W2NiAl5 (P4/mmm)
functional: MACE-MPA-0 (machine-learned potential)
unit cell volume (8 atoms): 114.1 Å³

Gd3Ni2Pb (Cmcm)
functional: DFT-r2SCAN
unit cell volume: 573.4 Å³
number of atoms in the cell: 24
volume per atom: 23.89 Å³

Mo1 N7 Ti4 V2 (No. 160)
functional: DFT-PBE
volume of the unit cell (hexagonal axes): 394.8 Å³
number of atoms in the cell: 42

Ga3 N4 Y1 (No. 25)
functional: DFT-PBEsol
conventional cell volume: 102.2 Å³
number of formula units Z: 1
volume per atom: 12.77 Å³

Ca6Ge2O (Fm-3m)
functional: DFT-HSE06
unit cell volume: 885.5 Å³
number of formula units Z: 4

Ce3 S8 Sn1 (No. 221)
functional: DFT-PBEsol
unit cell volume: 269.7 Å³
number of formula units Z: 1
volume per atom: 22.48 Å³

K2Sn2S5 (C2/c)
functional: DFT-HSE06
unit cell volume: 979.6 Å³
number of atoms in the cell: 36
volume per atom: 27.21 Å³

C$_{18}$H$_{10}$I$_{2}$N$_{2}$O$_{4}$ (No. 14)
functional: PET-OMat-S+D3(BJ) (machine-learned potential)
volume of the conventional unit cell: 818.6 Å³
number of atoms in the cell: 72

Ge2 Nd1 Rh2 (No. 139)
functional: DFT-r2SCAN
volume of the conventional unit cell: 180.7 Å³
number of atoms in the cell: 10

cubic boron monophosphide
functional: AM05
volume of the conventional unit cell (Z = 4): 92.56 Å³
volume per atom: 11.57 Å³

C4 Hf1 Si2 Ti1 (No. 156)
functional: MS0
unit cell volume: 99.17 Å³
number of formula units Z: 1

Cu3AsSe4 (I-42m)
functional: DFT-PBE
unit cell volume: 355.8 Å³
number of formula units Z: 2

Hf2GeC (P63/mmc)
functional: DFT-r2SCAN
volume of the unit cell (Z = 2): 126.4 Å³

SrS$_{3}$ (strontium trisulfide) (No. 41)
functional: PBEsol+D3
volume of the unit cell: 377.7 Å³
number of atoms in the cell: 16

Mo1 Pt1 (No. 221)
functional: EAM (force field)
volume of the conventional unit cell: 31.72 Å³
number of atoms in the cell: 2

Sr3Zn4Si2 (C2/m)
functional: DFT (LDA)
conventional cell volume (Z = 2): 404.1 Å³
volume per atom: 22.45 Å³